With HSE06, we obtain for the (110) face of zirconium telluride (Zr<sub>3</sub>Te) (P4/mmm, no. 123) (7.8 Å thick) (remark: doubtful: it includes the strain energy of another functional's geometry) an E<sub>surf</sub> of 1.42 J/m².
With r2SCAN, we obtain for the (111) face of calcium lanthanum fluoride (Ca<sub>7</sub>LaF<sub>16</sub>) (Fm-3m, no. 225) (remark: may be polar) an E<sub>surf</sub> of 0.45 J/m².
Calculations on the (110) face of Ba<sub>2</sub>PdGa<sub>7</sub> intermetallic (P4mm, no. 99) with r2SCAN yield an E<sub>surf</sub> of 0.82 J/m².
With HSE06, we obtain for the (10-10) face of Rh<sub>7</sub>Co<sub>2</sub> intermetallic (P-31m, no. 162) (7.9 Å thick) (remark: not the ground state; doubtful: it includes the strain energy of another functional's geometry) an E<sub>surf</sub> of 2.08 J/m².
With r2SCAN, we obtain for the (210) face of scandium molybdenum silicide (ScMoSi) (Pnma, no. 62) an E<sub>surf</sub> of 1.99 J/m².
With r2SCAN, we obtain for the (210) face of gupeiite (Fe<sub>3</sub>Si) an E<sub>surf</sub> of 2.26 J/m².
Calculations on the (100) surface of BaPd2Ag4 (I4/mmm) (10.5 Å film) with PBEsol yield an E<sub>surf</sub> of 0.91 J/m².
Calculations on the (110) face of lanthanum aluminum silicide (La<sub>2</sub>AlSi) (P2<sub>1</sub>/m, no. 11) (10.0 Å thick) with TM (remark: doubtful: it includes the strain energy of another functional's geometry) yield an E<sub>surf</sub> of 1.31 J/m².
Calculations on the (100) surface of PdGaAl (I4mm) (10.0 Å film) with r2SCAN yield an E<sub>surf</sub> of 1.08 J/m².
Calculations on the (11-20) face of MnPd<sub>5</sub> intermetallic (P-62m, no. 189) with r2SCAN yield an E<sub>surf</sub> of 1.57 J/m².
With MACE-MPA-0 (machine-learned potential), we obtain for the (10-10) face of hafnium copper silicide (Hf<sub>3</sub>Cu<sub>4</sub>Si<sub>2</sub>) (P-62m, no. 189) (5.4 Å thick) an E<sub>surf</sub> of 2.10 J/m².
Calculations on the (110) face of Hf<sub>5</sub>Zn intermetallic (P4/mmm, no. 123) (8.9 Å thick) with r²SCAN+D3(BJ) yield an E<sub>surf</sub> of 2.08 J/m².
Calculations on the (0001) surface of Ti3Ru4Si (R-3m) with r2SCAN yield an E<sub>surf</sub> of 3.01 J/m².
With r2SCAN, we obtain for a MoSb<sub>2</sub>O<sub>6</sub>(100) slab (P-1, no. 2) (Sb-terminated, with O and O beneath) an E<sub>surf</sub> of 0.45 J/m².
Calculations on the (001) surface of PtNiZn3 (C2/c) (4.3 Å film) with PBEsol yield an E<sub>surf</sub> of 1.40 J/m².
Calculations on the (10-10) face of titanium gold oxide (Ti<sub>2</sub>AuO) (P6<sub>3</sub>/mmc, no. 194) with r2SCAN yield an E<sub>surf</sub> of 1.24 J/m².
With r2SCAN, we obtain for the (101) face of strontium calcium uranium nitride (SrCa<sub>2</sub>UN<sub>4</sub>) (Fmm2, no. 42) an E<sub>surf</sub> of 0.73 J/m².
Calculations on the (112) face of cesium rubidium telluride (Cs<sub>2</sub>RbTe<sub>3</sub>) (C2/m, no. 12) with r2SCAN yield an E<sub>surf</sub> of 0.10 J/m².
Calculations on the (0001) surface of BiCu2SbS4 (P3m1) with r²SCAN+D4 (remark: may be polar) yield an E<sub>surf</sub> of 0.42 J/m².
With r²SCAN+rVV10, we obtain for the (041) face of SrPb<sub>2</sub>Bi intermetallic (Cmcm, no. 63) an E<sub>surf</sub> of 0.38 J/m².
Calculations on a rhombohedral La<sub>2</sub>CoMnO<sub>6</sub>(11-20) slab (10.9 Å thick) with r2SCAN yield an E<sub>surf</sub> of 1.03 J/m².
With r2SCAN, we obtain for the (111) surface of Nb6SbTe (Pm-3) (ending in half a plane of Sb over 3 Nb) an E<sub>surf</sub> of 2.08 J/m².
With r2SCAN, we obtain for the (301) face of Rh<sub>8</sub>Pd intermetallic (I4/mmm, no. 139) an E<sub>surf</sub> of 2.15 J/m².
Calculations on the (100) face of strontium palladium indium silicide (SrPd<sub>2</sub>InSi) (P4/nmm, no. 129) (8.7 Å thick) with optB88-vdW yield an E<sub>surf</sub> of 0.98 J/m².